orthorhombic In<sub>4</sub>Bi (Cmce)
functional: PBEsol
energy relative to the C2/m structure: 38.39 meV/atom

monoclinic TiSi<sub>5</sub>O<sub>12</sub> (P2)
functional: r²SCAN+U
energy of formation: -3.1 eV per atom